| Compound | Symmetry | Theory | Remark | Result |
|---|---|---|---|---|
| Ce2RuN4 | I4/mmm | r2SCAN meta-GGA | - | unit cell volume 192.2 Å³; number of atoms in the cell 14 |
| InCuAgY | F-43m, No. 216 | r2SCAN meta-GGA | - | unit-cell volume (Z = 4) 312.7 Å³; volume per atom 19.55 Å³ |
| Ir2Ru | P-3m1, No. 164 | DFT (PBE) | - | cell volume 42.64 Å³; number of atoms in the cell 3; volume per atom 14.21 Å³ |
| PdNi3Si4 | Pm | GFN1-xTB (tight binding) | doubtful: it relaxed to a cell whose proportions differ from the given one's by over 8% | unit cell volume 115.0 Å³; number of atoms in the cell 8 |
| ZnCd3Te2Se2 | Cmm2, No. 35 | DFT (PBEsol) | - | conventional cell volume 477.7 Å³; number of formula units Z 2 |
| VP2 | P6/mmm, No. 191 | DFT (PBEsol) | - | unit cell volume (3 atoms) 37.73 Å³ |
| Hg4Cd2Se3S3 | P1, No. 1 | r2SCAN meta-GGA | - | unit cell volume 331.4 Å³; number of formula units Z 1 |
| CuPt3 | I4/mmm, No. 139 | r2SCAN+rVV10 | - | volume of the unit cell 114.3 Å³; number of formula units Z 2 |
| GaCuZn4As | P4/mmm, No. 123 | r2SCAN+SOC | - | unit cell volume 110.4 Å³; number of atoms in the cell 7; volume per atom 15.77 Å³ |
| SrTiO3 | Amm2 | rigid-ion Morse (force field) | doubtful | unit-cell volume (10 atoms) 120.7 Å³ |
| Mg2Mn2OF6 | Fd-3m | PBE+U | - | cell volume (Z = 8) 1035 Å³; volume per atom 11.76 Å³ |
| Pd3SnO8 | C2/m | r2SCAN meta-GGA | - | cell volume 790.6 Å³; number of formula units Z 4 |